{"formula": "BaAg2Hg2O4", "sg": "P4/nbm", "case": "at 300 K", "xc": "r2SCAN", "κ_lat [W/m·K]": 1.5, "kL (no isotope scattering) [W/m·K]": 1.5, "lattice thermal conductivity κL for 100 nm grains [W/m·K]": 1.2, "lattice thermal diffusivity [mm²/s]": 0.74, "CV [MJ/(m³ K)]": 1.97, "anharmonic phonon linewidth as a percentage of phonon frequency (weighted by heat capacity)": 4.3}
{"formula": "monoclinic Sr2CaB2O6", "sg": "C2/m", "case": "at a temperature of 300 K", "xc": "r2SCAN", "lattice thermal conductivity along the a axis [W/m·K]": 3.7, "lattice thermal conductivity κl in the b direction [W/m·K]": 2.4, "lattice thermal conductivity κl in the c direction [W/m·K]": 2.8}
{"formula": "orthorhombic tritantalum pentanitride (Ta3N5)", "sg": "Cmcm", "case": "at a temperature of 300 K", "xc": "r2SCAN", "lattice thermal conductivity along the a axis [W/m·K]": 17, "lattice thermal conductivity κl in the b direction [W/m·K]": 11, "lattice thermal conductivity κl in the c direction [W/m·K]": 14}
{"formula": "tetragonal AuKSe2", "sg": "P4/mbm", "case": "at a temperature of 300 K", "xc": "r²SCAN+rVV10", "lattice thermal conductivity along the a axis [W/m·K]": 0.83, "lattice thermal conductivity κl in the b direction [W/m·K]": 0.83, "lattice thermal conductivity κl in the c direction [W/m·K]": 7.7}
{"formula": "rhombohedral VNb6Tl2Cl18", "sg": "R-3", "case": "at a temperature of 300 K", "xc": "r²SCAN+U", "κ_lat [W/m·K]": 0.37, "kL (no isotope scattering) [W/m·K]": 0.39, "lattice thermal conductivity κL for 100 nm grains [W/m·K]": 0.35, "lattice thermal diffusivity [mm²/s]": 0.23, "CV [MJ/(m³ K)]": 1.66, "anharmonic phonon linewidth as a percentage of phonon frequency (weighted by heat capacity)": 3.2}
{"formula": "orthorhombic CuGd2RbSe4", "sg": "Cmcm", "case": "at a temperature of 300 K", "xc": "r²SCAN+rVV10", "κ_lat [W/m·K]": 2.2, "kL (no isotope scattering) [W/m·K]": 2.3, "lattice thermal conductivity κL for 100 nm grains [W/m·K]": 1.6, "lattice thermal diffusivity [mm²/s]": 1.5, "CV [MJ/(m³ K)]": 1.52, "anharmonic phonon linewidth as a percentage of phonon frequency (weighted by heat capacity)": 1.9}
{"formula": "monoclinic SrGeP2O8", "sg": "C2/c", "case": "at a temperature of 600 K", "xc": "r2SCAN", "lattice thermal conductivity along the a axis [W/m·K]": 1.5, "lattice thermal conductivity κl in the b direction [W/m·K]": 2.6, "lattice thermal conductivity κl in the c direction [W/m·K]": 1.7}
{"formula": "monoclinic Cr2CoSe4", "sg": "C2/m", "case": "at a temperature of 300 K", "xc": "r2SCAN", "κ_lat [W/m·K]": 3.4, "kL (no isotope scattering) [W/m·K]": 3.4, "lattice thermal conductivity κL for 100 nm grains [W/m·K]": 2.6, "lattice thermal diffusivity [mm²/s]": 1.7, "CV [MJ/(m³ K)]": 2.05, "anharmonic phonon linewidth as a percentage of phonon frequency (weighted by heat capacity)": 1.8}